| Formula | Symmetry | Functional | Remark | Result |
|---|---|---|---|---|
| Bi2Au3Cs3 | C2/m | r²SCAN | - | unit cell volume 1367 Å³; number of atoms in the cell 32 |
| BaSrAu3 | Amm2 | r²SCAN | - | volume of the unit cell (Z = 4) 582.2 Å³ |
| Cd2MgGeTe2Se2 | P3m1 | r2SCAN+rVV10 | - | cell volume 924.5 Å³; number of atoms in the cell 32 |
| PdSeS | P3m1 | rev-vdW-DF2 | - | cell volume 55.26 Å³; number of formula units Z 1 |
| AlGaB2N4 | R3m | PBEsol | - | unit cell volume (hexagonal axes) 200.6 Å³; number of formula units Z 3 |
| AlB2-type ZrB2 | P6/mmm | PBE | - | unit-cell volume (Z = 1) 30.84 Å³ |
| YF3 | Pm-3m | r²SCAN | - | volume of the conventional unit cell (4 atoms) 82.32 Å³; volume per atom 20.58 Å³ |
| Au2As3 | C2/m | PET-OMat-S (machine-learned potential) | - | cell volume (20 atoms) 462.2 Å³; volume per atom 23.11 Å³ |
| Ge7Si | P-43m | r²SCAN | - | conventional cell volume 179.4 Å³; number of formula units Z 1; volume per atom 22.43 Å³ |
| Bi2O2Te | I4/mmm | PET-MAD-S 1.6 (machine-learned potential) | - | volume of the conventional unit cell 203.0 Å³; number of formula units Z 2 |
| BaMnO2 | Pna21 | r2SCAN+U | - | unit-cell volume (16 atoms) 290.1 Å³ |
| NiZn3O4 | Cmmm | r2SCANh | not the ground state | conventional cell volume 151.8 Å³; number of formula units Z 2; volume per atom 9.487 Å³ |
| PtSi2As2 | P2_1/c | r²SCAN | - | cell volume 184.0 Å³; number of atoms in the cell 10 |
| ZnHgS2 | R3m | PBE | - | unit cell volume (hexagonal axes) 281.0 Å³; number of formula units Z 3; volume per atom 23.42 Å³ |
| UCd3O6 | R-3 | r²SCAN | - | unit cell volume (hexagonal axes) 871.2 Å³; number of atoms in the cell 60; volume per atom 14.52 Å³ |
| HgNaCsSe | P4/nmm | r2SCAN+rVV10 | - | volume of the conventional unit cell (Z = 2) 269.0 Å³ |
| OsNaCsO4 | I-4 | r²SCAN | - | cell volume (14 atoms) 327.1 Å³ |
| US2O9 | P-1 | r2SCAN+rVV10 | - | unit cell volume (Z = 2) 329.8 Å³ |
| LuYOsMg | F-43m | r²SCAN | - | cell volume 340.7 Å³; number of atoms in the cell 16 |
| GaAuSSe | P6_3mc | r2SCAN+D3(BJ)-ATM | - | cell volume (Z = 2) 184.2 Å³ |
| NaK2SbSeS3 | Cm | r2SCAN+rVV10 | - | volume of the conventional unit cell (16 atoms) 430.4 Å³; volume per atom 26.90 Å³ |
| AuCdCsS2 | Cmme | PBE | - | unit-cell volume (Z = 4) 603.8 Å³ |
| Sn3Si4C3 | R3m | PBEsol | - | unit cell volume (hexagonal axes) 526.5 Å³; number of atoms in the cell 30 |
| CrLiPO4 | P2_1/m | r2SCAN+U | - | unit cell volume 146.7 Å³; number of atoms in the cell 14 |
| Chevrel-phase Mo6SrS8 | - | r²SCAN | - | unit cell volume (hexagonal axes) 873.0 Å³; number of formula units Z 3 |
| ZnGaInO4 | R3m | LDA | - | volume of the conventional unit cell (hexagonal axes) 240.7 Å³; number of atoms in the cell 21 |
| MoO3 | P6_3 | PET-OMAD-S (machine-learned potential) | - | unit cell volume (8 atoms) 96.97 Å³ |
| Hf2ZrTiS4Se4 | C2/m | BEEF-vdW | - | unit cell volume 605.3 Å³; number of formula units Z 2 |
| Be4Na7KI16 | Pm | r²SCAN | - | volume of the unit cell 1044 Å³; number of formula units Z 1; volume per atom 37.28 Å³ |
| AgTiHf2C | P4/mmm | r²SCAN | - | unit-cell volume (Z = 1) 83.80 Å³ |
| InZrN | P4/nmm | r²SCAN | - | volume of the conventional unit cell 110.9 Å³; number of formula units Z 2 |
| MoSnCaO6 | P312 | PBE | - | unit cell volume (9 atoms) 125.6 Å³; volume per atom 13.95 Å³ |